DFT results

AgGa3Y2Zn4 [#115] | r2SCAN meta-GGA | energy above hull 33 meV/atom | cohesive energy 3.00 eV/atom | states at Fermi level 0.30 per eV per atom | unenhanced Sommerfeld coefficient 7.1 mJ/(mol K²) | density 6.88 g/cm³
Ba2Mn2N6Np [#166] | r2SCAN meta-GGA | energy above hull 40 meV/atom | cohesive energy 4.87 eV/atom | states at Fermi level 0.31 per eV per atom | unenhanced Sommerfeld coefficient 8.1 mJ/(mol K²) | density 6.76 g/cm³ | formation energy with spin-orbit coupling -0.928 eV/atom
IrNi5Zr2 [#55] | r2SCAN meta-GGA | energy above hull 13 meV/atom | cohesive energy 5.71 eV/atom | states at Fermi level 0.50 per eV per atom | unenhanced Sommerfeld coefficient 9.52 mJ/(mol K²) | density 10.4 g/cm³ | formation energy with spin-orbit coupling -0.485 eV/atom
Pd2Se3 [#12] | r2SCAN meta-GGA | energy above hull 74 meV/atom | cohesive energy 3.43 eV/atom | states at Fermi level 0.55 per eV per atom | unenhanced Sommerfeld coefficient 6.50 mJ/(mol K²) | density 6.91 g/cm³
SSc8Se3Te4 [#166] | r2SCAN meta-GGA | energy above hull 54 meV/atom | cohesive energy 4.83 eV/atom | states at Fermi level 0.43 per eV per atom | unenhanced Sommerfeld coefficient 16.3 mJ/(mol K²) | density 5.26 g/cm³ | formation energy with spin-orbit coupling -1.588 eV/atom
RuYZr2 [#71] | r2SCAN meta-GGA | energy above hull 75 meV/atom | cohesive energy 5.73 eV/atom | states at Fermi level 0.64 per eV per atom | unenhanced Sommerfeld coefficient 6.08 mJ/(mol K²) | density 6.99 g/cm³
La3O7Te [#63] | r2SCAN meta-GGA | energy above hull 86 meV/atom | cohesive energy 6.00 eV/atom | states at Fermi level 0.11 per eV per atom | unenhanced Sommerfeld coefficient 2.8 mJ/(mol K²) | density 6.31 g/cm³ | formation energy with spin-orbit coupling -2.912 eV/atom
Eu2NH [R-3m] | r2SCAN meta-GGA | energy above hull 0.0 meV/atom | cohesive energy 3.81 eV/atom | states at Fermi level 0.81 per eV per atom | unenhanced Sommerfeld coefficient 7.64 mJ/(mol K²) | density 7.67 g/cm³
YTiP [P4/nmm] | r2SCAN meta-GGA | energy above hull 20 meV/atom | cohesive energy 5.29 eV/atom | states at Fermi level 0.52 per eV per atom | unenhanced Sommerfeld coefficient 3.72 mJ/(mol K²) | density 4.90 g/cm³
Al3La2Ru [#166] | r2SCAN meta-GGA | energy above hull 71 meV/atom | cohesive energy 4.66 eV/atom | states at Fermi level 0.67 per eV per atom | unenhanced Sommerfeld coefficient 9.48 mJ/(mol K²) | density 6.10 g/cm³
Ba2F8La [#139] | r2SCAN meta-GGA | energy above hull 54 meV/atom | cohesive energy 5.25 eV/atom | states at Fermi level 0.50 per eV per atom | unenhanced Sommerfeld coefficient 12.9 mJ/(mol K²) | density 5.52 g/cm³
PdPtZn [Cmmm] | r2SCAN meta-GGA | energy above hull 10 meV/atom | cohesive energy 4.21 eV/atom | states at Fermi level 0.41 per eV per atom | unenhanced Sommerfeld coefficient 2.88 mJ/(mol K²) | density 14.15 g/cm³ | formation energy with spin-orbit coupling -0.438 eV/atom
Al2HfSi [#63] | r2SCAN meta-GGA | energy above hull 85 meV/atom | cohesive energy 4.90 eV/atom | states at Fermi level 0.29 per eV per atom | unenhanced Sommerfeld coefficient 2.68 mJ/(mol K²) | density 6.63 g/cm³ | formation energy with spin-orbit coupling -0.349 eV/atom
Cd4Pt [#229] | r2SCAN meta-GGA | energy above hull 0.0 meV/atom | cohesive energy 2.26 eV/atom | states at Fermi level 0.23 per eV per atom | unenhanced Sommerfeld coefficient 2.70 mJ/(mol K²) | density 8.87 g/cm³ | formation energy with spin-orbit coupling -0.254 eV/atom
AgTe4Ti2 [#2] | r²SCAN+rVV10 | energy above hull 47 meV/atom | cohesive energy 3.95 eV/atom | states at Fermi level 0.18 per eV per atom | unenhanced Sommerfeld coefficient 2.94 mJ/(mol K²) | density 6.54 g/cm³ | formation energy with spin-orbit coupling -0.659 eV/atom
SrEuAuBi [F-43m] | r²SCAN+rVV10 | energy above hull 52 meV/atom | cohesive energy 3.64 eV/atom | states at Fermi level 0.04 per eV per atom | unenhanced Sommerfeld coefficient 0.36 mJ/(mol K²) | density 8.96 g/cm³ | formation energy with spin-orbit coupling -0.944 eV/atom
B2CrMn6 [#71] | r2SCAN meta-GGA | energy above hull 105 meV/atom | cohesive energy 4.02 eV/atom | states at Fermi level 0.56 per eV per atom | unenhanced Sommerfeld coefficient 11.88 mJ/(mol K²) | density 6.45 g/cm³
Mn2Se6Ta [#12] | r²SCAN+rVV10 | energy above hull 26 meV/atom | cohesive energy 4.24 eV/atom | states at Fermi level 0.32 per eV per atom | unenhanced Sommerfeld coefficient 6.84 mJ/(mol K²) | density 6.43 g/cm³ | formation energy with spin-orbit coupling -0.747 eV/atom
ThNi2Si2 [I4/mmm] | r2SCAN meta-GGA | energy above hull 14 meV/atom | cohesive energy 5.77 eV/atom | states at Fermi level 0.50 per eV per atom | unenhanced Sommerfeld coefficient 5.90 mJ/(mol K²) | density 8.54 g/cm³ | formation energy with spin-orbit coupling -0.859 eV/atom [measured: density = 8.49 g/cm³ (ThCr2Si2 type, X-ray density, X-ray diffraction)]
BaCo3La2O9 [#147] | r²SCAN+U | energy above hull 48 meV/atom | states at Fermi level 0.08 per eV per atom | unenhanced Sommerfeld coefficient 3.0 mJ/(mol K²) | density 7.01 g/cm³
La2ScPd4Sb3 [P-4m2] | r2SCAN meta-GGA | energy above hull 113 meV/atom | cohesive energy 4.62 eV/atom | states at Fermi level 0.45 per eV per atom | unenhanced Sommerfeld coefficient 10.5 mJ/(mol K²) | density 8.15 g/cm³ | formation energy with spin-orbit coupling -1.025 eV/atom
Au4Ga2LaMg [#166] | r2SCAN meta-GGA | energy above hull 83 meV/atom | cohesive energy 3.70 eV/atom | states at Fermi level 0.36 per eV per atom | unenhanced Sommerfeld coefficient 6.88 mJ/(mol K²) | density 11.43 g/cm³ | formation energy with spin-orbit coupling -0.579 eV/atom
AlCrV4 [#12] | r2SCAN meta-GGA | energy above hull 107 meV/atom | cohesive energy 4.37 eV/atom | states at Fermi level 0.72 per eV per atom | unenhanced Sommerfeld coefficient 10.20 mJ/(mol K²) | density 5.74 g/cm³
Rh2Sc3Y4 [#12] | r2SCAN meta-GGA | energy above hull 59 meV/atom | cohesive energy 4.81 eV/atom | states at Fermi level 0.85 per eV per atom | unenhanced Sommerfeld coefficient 18.00 mJ/(mol K²) | density 5.00 g/cm³
B2NiRuY [#119] | r2SCAN meta-GGA | energy above hull 21 meV/atom | cohesive energy 6.07 eV/atom | states at Fermi level 0.30 per eV per atom | unenhanced Sommerfeld coefficient 3.55 mJ/(mol K²) | density 6.96 g/cm³
PdPt2Zn [P4/mmm] | r2SCAN meta-GGA | energy above hull 24 meV/atom | cohesive energy 4.58 eV/atom | states at Fermi level 0.97 per eV per atom | unenhanced Sommerfeld coefficient 9.16 mJ/(mol K²) | density 15.88 g/cm³ | formation energy with spin-orbit coupling -0.335 eV/atom
Ge3Pd2Y3 [#63] | r2SCAN meta-GGA | energy above hull 5 meV/atom | cohesive energy 5.05 eV/atom | states at Fermi level 0.27 per eV per atom | unenhanced Sommerfeld coefficient 5.12 mJ/(mol K²) | density 7.09 g/cm³
Pt8W [#139] | r2SCAN meta-GGA | energy above hull 0.0 meV/atom | cohesive energy 6.14 eV/atom | states at Fermi level 0.86 per eV per atom | unenhanced Sommerfeld coefficient 18.27 mJ/(mol K²) | density 21.07 g/cm³ | formation energy with spin-orbit coupling -0.188 eV/atom
AsLa2Pd8 [#38] | r2SCAN meta-GGA | energy above hull 0.0 meV/atom | cohesive energy 4.72 eV/atom | states at Fermi level 0.41 per eV per atom | unenhanced Sommerfeld coefficient 10.8 mJ/(mol K²) | density 9.60 g/cm³
LaPd2Zn4 [#136] | r2SCAN meta-GGA | energy above hull 0.0 meV/atom | cohesive energy 3.16 eV/atom | states at Fermi level 0.36 per eV per atom | unenhanced Sommerfeld coefficient 5.95 mJ/(mol K²) | density 8.34 g/cm³
Cu2NiY2 [#12] | r2SCAN meta-GGA | energy above hull 18 meV/atom | cohesive energy 4.41 eV/atom | states at Fermi level 0.58 per eV per atom | unenhanced Sommerfeld coefficient 6.85 mJ/(mol K²) | density 6.35 g/cm³
Magnéli phase O9Ti5 | r2SCAN meta-GGA | energy above hull 0.0 meV/atom | cohesive energy 6.78 eV/atom | states at Fermi level 0.23 per eV per atom | unenhanced Sommerfeld coefficient 7.4 mJ/(mol K²) | density 4.31 g/cm³ [measured: cohesive energy = 6.5731 eV per atom (triclinic, 0 K), density = 4.31 g/cm³ (triclinic, X-ray density)]